1. strontium copper silicide (SrCu4Si) (Cmmm), (110) facet: r2SCAN (remark: on the SrCu side of (110), N next to Sr, H to Cu and Sr) dissociation barrier of adsorbed NH3 (r2SCAN) 0.64 eV, NH3 dissociation TS energy (r2SCAN) -0.025 eV